{"compound": "HfRhZr2", "space_group": "Cmcm", "method": "r2SCAN meta-GGA", "CIELAB lightness L*": 81, "a* value": 0.00, "colour coordinate b*": 4, "CIELAB chroma C*": 4}
{"compound": "As2Cu2LiY", "space_group": "P-3m1", "method": "r2SCAN meta-GGA", "CIELAB lightness L*": 72, "a* value": 1, "colour coordinate b*": 0.00, "CIELAB chroma C*": 1}
{"compound": "Ge2PtSr", "space_group": "Cmcm", "method": "r2SCAN meta-GGA", "CIELAB lightness L*": 72, "a* value": 3, "colour coordinate b*": 1, "CIELAB chroma C*": 3}
{"compound": "AlMgPd2Sr", "space_group": "I-4m2", "method": "r2SCAN meta-GGA", "CIELAB lightness L*": 87, "a* value": -1, "colour coordinate b*": 16, "CIELAB chroma C*": 16}